Calculated properties

| compound | space group | theory | result |
|---|---|---|---|
| AgSbS | Pnma, no. 62 | r2SCAN+rVV10 shifted to the HSE06 gap | RI (long-wavelength limit) 3.19; high-frequency dielectric constant 10.2; real part of the complex refractive index at 589 nm 3.43; optical birefringence (λ → ∞) 0.135; double refraction for 589 nm light 0.356; E_onset (direct absorption, α = 1/μm) 1.08 eV |
| SrZnPoO | P63mc | r2SCAN shifted to the HSE06 gap | RI (long-wavelength limit) 2.54; high-frequency dielectric constant 6.46; real part of the complex refractive index at 589 nm 2.81; optical birefringence (λ → ∞) 0.315; double refraction for 589 nm light 0.507; E_onset (direct absorption, α = 1/μm) 1.66 eV |
| Ac(NO3)(OH)2 | P21 | r2SCAN+rVV10 shifted to the HSE06 gap | RI (long-wavelength limit) 1.74; high-frequency dielectric constant 3.02; real part of the complex refractive index at 589 nm 1.76; optical birefringence (λ → ∞) 0.140; double refraction for 589 nm light 0.150; Abbe's number 47 |
| Zr2Ni2AlBi | I-42d | r2SCAN shifted to the HSE06 gap with spin–orbit coupling | RI (long-wavelength limit) 4.64; high-frequency dielectric constant 21.5; real part of the complex refractive index at 589 nm 4.68; optical birefringence (λ → ∞) 0.024; double refraction for 589 nm light 0.182; E_onset (direct absorption, α = 1/μm) 0.79 eV |